DFT results

DyScSb2 (R-3m) was studied in r2SCAN+rVV10, where its unit cell volume (hexagonal axes) equals 326.4 Å³ and its number of atoms in the cell equals 12.
Within r2SCAN meta-GGA, SrNiIn4 (Cmcm) is found to have a unit cell volume of 563.8 Å³ and a number of atoms in the cell of 24.
Ag2Cu (P4/nmm) was studied in HSEsol, where its unit cell volume (Z = 2) equals 90.61 Å³.
OsPd5 (Cmmm) was studied in MACE-MPA-0 (machine-learned potential), where its unit cell volume equals 181.1 Å³ and its number of formula units Z equals 2.
LuCuS2 (Pnma) was studied in HSE06 hybrid DFT, where its unit cell volume (Z = 4) equals 322.2 Å³ and its volume per atom equals 20.14 Å³.
CaP (P-6m2) was studied in OFR2, where its unit cell volume equals 94.42 Å³, its number of atoms in the cell equals 4 and its volume per atom equals 23.60 Å³.
InN (P-6m2) was studied in rev-vdW-DF2, where its unit cell volume equals 27.27 Å³ and its number of atoms in the cell equals 2.
Within HISS, GeS2 (I-42d) is found to have a unit cell volume (12 atoms) of 287.4 Å³ and a volume per atom of 23.95 Å³.
InAlP2 (P3m1) was studied in GFN1-xTB (tight binding), where its unit cell volume equals 95.25 Å³ and its number of formula units Z equals 1.
CrAl2B2 (Imm2) was studied in DFT (PBEsol), where its unit cell volume (10 atoms) equals 114.2 Å³.
Within DFT (PBEsol), V2PdCu (P4/mmm) is found to have a unit cell volume of 51.44 Å³ and a number of atoms in the cell of 4.
Within MACE-MPA-0 (machine-learned potential), In3GaN4 (Pm) is found to have a unit cell volume of 119.4 Å³ and a number of atoms in the cell of 8.
Within DFT (PBEsol), La2Rh (Fm-3m) is found to have a unit cell volume (12 atoms) of 338.5 Å³.
In2TiF6 (P-3m1) was studied in HSE06 hybrid DFT, where its unit cell volume equals 152.0 Å³, its number of atoms in the cell equals 9 and its volume per atom equals 16.89 Å³.
Within r2SCAN meta-GGA, TiNb2Co4Ge4 (Imm2) is found to have a unit cell volume (Z = 2) of 300.0 Å³.
Within RPBE, wurtzite ZnTe (P6_3mc) is found to have a unit cell volume of 128.6 Å³, a number of atoms in the cell of 4 and a volume per atom of 32.14 Å³.
MgAg2SnS4 (I222) was studied in HSE06 hybrid DFT, where its unit cell volume (16 atoms) equals 389.3 Å³ and its volume per atom equals 24.33 Å³.
Within r2SCAN meta-GGA, Zr8W16O63Se (R3) is found to have a unit cell volume (hexagonal axes, 264 atoms) of 4694 Å³.
CaMnSiO4 (Pnma) was studied in r2SCAN meta-GGA, where its unit cell volume (28 atoms) equals 356.7 Å³.
Mg6Sb3As (Cm) was studied in DFT-LDA, where its unit cell volume equals 475.7 Å³ and its number of formula units Z equals 2.
Within HSE06 hybrid DFT, V2CAl (R-3m) is found to have a unit cell volume (hexagonal axes) of 142.3 Å³ and a number of formula units Z of 3.
Within HSEsol+SOC, Sc4BiTe3 (Cmmm) is found to have a unit cell volume (Z = 2) of 395.6 Å³.
Within r2SCAN meta-GGA, Y2ZnRuO6 (Pmmm) is found to have a unit cell volume (Z = 1) of 120.1 Å³ and a volume per atom of 12.01 Å³.
Within r2SCAN meta-GGA, Y3MnCo8 (R-3m) is found to have a unit cell volume (hexagonal axes) of 535.7 Å³, a number of formula units Z of 3 and a volume per atom of 14.88 Å³.
HfZrWN3 (P3m1) was studied in DFT (PBEsol), where its unit cell volume (Z = 1) equals 65.83 Å³.
Within r2SCAN meta-GGA, MnFe4Al3 (I4/mmm) is found to have a unit cell volume of 201.4 Å³ and a number of formula units Z of 2.
VFe (Pm-3m) was studied in r2SCAN meta-GGA, where its unit cell volume (Z = 1) equals 25.30 Å³ and its volume per atom equals 12.65 Å³.
Within DFT (PBE), B2 ZrRu (Pm-3m) is found to have a unit cell volume (2 atoms) of 34.97 Å³.
CeIrAl4Ge2 (P4/mmm) was studied in mBEEF (remark: doubtful), where its unit cell volume (Z = 1) equals 146.4 Å³.
V6FeGa (Pm-3) was studied in r2SCAN meta-GGA, where its unit cell volume (8 atoms) equals 103.8 Å³ and its volume per atom equals 12.97 Å³.
Ga4Al3As7 (R3) was studied in SOGGA, where its unit cell volume (hexagonal axes) equals 948.3 Å³ and its number of formula units Z equals 3.
Ca3Zr2TiN6 (C2/m) was studied in HSE06 hybrid DFT, where its unit cell volume (Z = 2) equals 302.5 Å³.